DFT results

With DFT-PBEsol, we obtain for Zn2SeTe in P-4m2 a volume of the unit cell of 100.1 Å³ and a number of atoms in the cell of 4.
Calculations on Si2GeC in P-4m2 with DFT-PBEsol yield a volume of the unit cell (Z = 1) of 60.12 Å³.
Calculations on A15 vanadium-gallium with DFT-PBE yield a volume of the unit cell of 109.7 Å³ and a number of atoms in the cell of 8.
Calculations on KHf2S4 in P2/m with r²SCAN+rVV10 yield a volume of the unit cell of 171.8 Å³ and a number of atoms in the cell of 7.
With HISS, we obtain for HfMo4 in R-3m a volume of the unit cell (hexagonal axes) of 244.0 Å³ and a number of formula units Z of 3.
Calculations on TaW7 in P4/mmm with DFT (LDA) yield a volume of the unit cell (Z = 1) of 125.5 Å³.
Calculations on rock-salt zirconium carbide in Fm-3m with DFT-r2SCAN yield a volume of the unit cell (Z = 4) of 104.6 Å³.
With DFT-r2SCAN, we obtain for TaWFe2B2 in Pmn21 a volume of the unit cell (12 atoms) of 129.4 Å³.
Calculations on Cs2AuAs in Cmcm with DFT-PBEsol yield a volume of the unit cell of 560.5 Å³, a number of atoms in the cell of 16 and a volume per atom of 35.03 Å³.
With DFT-HSE06, we obtain for Cu4GeSiS6 in Pc a volume of the unit cell of 437.8 Å³ and a number of formula units Z of 2.
With DFT-r2SCAN, we obtain for Al3Au in I4/mmm a volume of the unit cell of 129.1 Å³, a number of atoms in the cell of 8 and a volume per atom of 16.13 Å³.
Calculations on LaIr2AsSi in I4mm with DFT-PBEsol yield a volume of the unit cell of 176.1 Å³ and a number of atoms in the cell of 10.
Calculations on rock-salt TiC in Fm-3m with DFT-PBE yield a volume of the unit cell (Z = 4) of 81.51 Å³ and a volume per atom of 10.19 Å³.
With DFT-PBE, we obtain for MoFe2B4 in Immm a volume of the unit cell (Z = 2) of 116.2 Å³ and a volume per atom of 8.298 Å³.
With DFT-PBE, we obtain for Ba3HfPb2O9 in P4/mmm a volume of the unit cell (15 atoms) of 237.6 Å³ and a volume per atom of 15.84 Å³.
With HSE06+D3, we obtain for As2OS2 in C2/m a volume of the unit cell of 383.5 Å³ and a number of atoms in the cell of 20.